Simulation summary

* hexagonal lutetium selenide (LuSe) (space group No. 194): PBEsol ΔE_f -1.6 eV/atom
* trigonal Ti2Co3Sn intermetallic (space group No. 164): r²SCAN ΔE_f -0.4 eV/atom
* Sc2Co3Al (space group P63/mmc): PBEsol ΔE_f -0.5 eV/atom
* orthorhombic LiLa2O3H (space group No. 71): PBEsol ΔE_f -2.6 eV/atom
* orthorhombic NiSbAs (space group No. 31): SCAN+rVV10 (remark: doubtful: it includes the strain energy of another functional's geometry) ΔE_f -0.3 eV/atom
* rhombohedral Sr3Bi2 intermetallic (space group No. 167): PET-MAD-S 1.6 (machine-learned potential) ΔE_f -1.0 eV/atom
* tetragonal rubidium uranium neptunium oxide (Rb4U3NpO12) (space group No. 139): r2SCAN+U ΔE_f -3.1 eV/atom
* trigonal PdNi6Sn4 intermetallic (space group No. 156): AM05 (remark: doubtful: it includes the strain energy of another functional's geometry) ΔE_f -0.1 eV/atom
* monoclinic C12H20N2OSi (space group No. 4): r2SCAN+rVV10 ΔE_f -0.2 eV/atom
* triclinic Cu5Te2F (space group No. 2): r2SCAN+rVV10 ΔE_f -0.3 eV/atom
* orthorhombic europium fluoride (EuF3) (space group No. 62): HSEsol ΔE_f -3.9 eV/atom; vs measured: formation enthalpy -1619 kJ/mol
* monoclinic MgRh2Zn6 intermetallic (space group No. 12): r²SCAN ΔE_f -0.3 eV/atom
* Fe5Ga2Pb (space group I4/mmm): r²SCAN (remark: doubtful: it includes the strain energy of another functional's geometry) ΔE_f 0.2 eV/atom
* trigonal silver gold vanadium sulfide (AgAuV2S4) (space group No. 164): r²SCAN ΔE_f -0.8 eV/atom
* monoclinic thallium zirconium selenide (Tl4ZrSe4) (space group No. 12), sheet, 1L nanosheet: vdW-DF (remark: doubtful: it includes the strain energy of another functional's geometry) ΔE_f -0.7 eV/atom
* hexagonal scandium iron boride (ScFe3B2) (space group No. 191): r²SCAN ΔE_f -0.3 eV/atom
* orthorhombic AlGaNAs (space group No. 25), Pmm2 configuration, 44% heteroatomic pairs: r²SCAN ΔE_f -0.5 eV/atom
* orthorhombic Ba6Tl5 intermetallic (space group No. 71): r²SCAN ΔE_f -0.5 eV/atom
* orthorhombic nickel germanide (Ni7Ge4) (space group No. 44): MACE-MPA-0 (machine-learned potential) ΔE_f -0.3 eV/atom
* monoclinic cesium lithium cadmium bromide (CsLiCdBr4) (space group No. 11): r2SCAN+rVV10 ΔE_f -1.5 eV/atom
* tetragonal Ag6ZnIn2 intermetallic (space group No. 136): r²SCAN ΔE_f 0.0 eV/atom
* tetragonal La2CdO2Se2 (space group No. 137): r²SCAN ΔE_f -2.7 eV/atom
* BaTa2Se6 (space group P-31m): TPSS ΔE_f -1.0 eV/atom
* rhombohedral gallium scandium nitride (Ga2Sc3N5) (space group No. 160): PBEsol ΔE_f -1.2 eV/atom
* Ti6Ni7Al16 (space group Fm-3m): r²SCAN ΔE_f -0.6 eV/atom
* Cs2MoI6 (space group Fm-3m): r2SCAN+U+rVV10 ΔE_f -1.0 eV/atom
* orthorhombic indium telluride (In2Te3) (space group No. 42): LDA (remark: doubtful: it includes the strain energy of another functional's geometry) ΔE_f -0.2 eV/atom; vs measured: In2Te3 (F-43m): formation enthalpy -191.7 kJ/mol
* monoclinic Ga3AlNSb2As (space group No. 6): optB88-vdW (remark: doubtful: it includes the strain energy of another functional's geometry) ΔE_f -0.2 eV/atom
* monoclinic Ba3Pt2Zn4 intermetallic (space group No. 12): r²SCAN ΔE_f -0.5 eV/atom
* tetragonal strontium gold indium germanide (Sr2Au3InGe4) (space group No. 115): r²SCAN ΔE_f -0.5 eV/atom
* orthorhombic Sc2Se2S (space group No. 71): r²SCAN ΔE_f -2.0 eV/atom
* β-PdH: LAK ΔE_f 0.0 eV/atom